LiO2 (P2_1/c); r2SCAN; energy above hull: 78 meV/atom; cohesive energy: 3.37 eV/atom; states at Fermi level: 0.08 per eV per atom; unenhanced Sommerfeld coefficient: 0.60 mJ/(mol K²); density: 2.07 g/cm³
V2Rh9Al (P4/mmm); r2SCAN; energy above hull: 22 meV/atom; cohesive energy: 5.62 eV/atom; states at Fermi level: 0.64 per eV per atom; unenhanced Sommerfeld coefficient: 18.1 mJ/(mol K²); density: 10.79 g/cm³
Sc3Pt2Si4 (C2/m); r2SCAN; energy above hull: 40 meV/atom; cohesive energy: 5.70 eV/atom; states at Fermi level: 0.38 per eV per atom; unenhanced Sommerfeld coefficient: 8.10 mJ/(mol K²); density: 7.00 g/cm³; formation energy with spin-orbit coupling: -1.016 eV/atom
SrCaZnSi3 (Fmmm); r2SCAN; energy above hull: 6 meV/atom; cohesive energy: 3.72 eV/atom; states at Fermi level: 0.37 per eV per atom; unenhanced Sommerfeld coefficient: 5.28 mJ/(mol K²); density: 3.49 g/cm³